Simulation summary

Task: estimate the DFT-r2SCAN result for GeTiO₃ (space group #148).
Answer: unit cell volume (hexagonal axes, Z = 6) 431.5 Å³

Q: What does DFT-PBEsol give for Ba₅B₃O₉F (space group #8)?
A: The unit cell volume is 611.6 Å³ and the number of formula units Z is 2.

Q: What does PET-OMat-S (machine-learned potential) give for copper antimony disulfide (space group #156)?
A: The unit cell volume is 89.97 Å³ and the number of atoms in the cell is 4.

Q: What does DFT (LDA) give for Nb₃TiHf₂N₆ (space group #156)?
A: The unit cell volume (12 atoms) is 124.9 Å³.

Q: What does MS-B86bl give for CuPb₂S₃ (space group #71)?
A: The unit cell volume is 279.9 Å³, the number of atoms in the cell is 12 and the volume per atom is 23.33 Å³.

Task: estimate the DFT-r2SCAN result for NbTaSi₄ (space group #8).
Answer: unit cell volume 194.9 Å³ and number of formula units Z 2

Q: What does PET-MAD-S 1.6 (machine-learned potential) give for In3Ga3PSb5 (space group Pmm2) (remark: doubtful: it relaxed to a cell whose proportions differ from the given one's by over 8%)?
A: The unit cell volume is 295.8 Å³, the number of formula units Z is 1 and the volume per atom is 24.65 Å³.

Q: What does r2SCAN+rVV10 give for ordered MgIn₂Se₁.₅S₂.₅ (space group #8)?
A: The unit cell volume (28 atoms) is 651.3 Å³.